compound, symmetry, case, theory, remark, result
Ho3ScO6, R-3, -, r2SCAN meta-GGA, -, highest longitudinal-optic (LO) polar mode frequency 647 cm⁻¹
Zr2NiCu, P2_1/m, -, r2SCAN meta-GGA, -, mean formation energy of a set of vacancies 1.67 eV
SrZrO3, R-3c, -, r2SCAN meta-GGA, -, m_e* 0.84 m0
AgMnPdO4, Imma, T = 600 K, r2SCAN+U, -, heat-carrier mean free path (median) 4.8 nm; median group speed of heat-conducting phonon modes 2.3 km s⁻¹; median phonon lifetime (heat-carrying modes) 2.5 ps
Hf6RhZn5, Immm, -, r2SCAN meta-GGA, -, DOS at the Fermi level (SOC included) 0.47 per eV per atom; cohesive energy per atom with spin-orbit coupling (SOC) 4.38 eV atom⁻¹
L12 MnNi3, Pm-3m, +1% uniaxial strain along [001], HISS, "doubtful: the run may have ended in a false, metastable or unconverged electronic or spin state; without LO-TO splitting", maximum zone-center phonon frequency (no LO-TO splitting) 303 cm⁻¹
sapphire (Al2O3), -, complex of an O interstitial and O-site Cl, r2SCAN meta-GGA, -, (+2/+1) thermodynamic transition level above the valence band edge 0.20 eV; (+1/−1) thermodynamic transition level above the valence band edge 2.98 eV
Gd3InO, P-4m2, -, r2SCAN meta-GGA, -, incompressibility 82 GPa
Im-3m Ta(110)/F-43m GaAs(110) interface, -, -, r2SCAN+rVV10, this method failed a lab check: work of separation, work of separation 2.74 J/m2
CaPdF6, R-3, -, r2SCAN meta-GGA, -, incompressibility 21 GPa
Ca2HgSb2, Cmc2_1, temperature: 300, Boltzmann equation in r2SCAN+rVV10, -, mean relative phonon linewidth at 300 K (dispersion-corrected r2SCAN) 14.0 %
Ba2Cu2RhF12, P-1, -, r2SCAN+U, -, convex hull distance ΔE_hull 6 meV per atom; D_calc 5.27 g/cm^3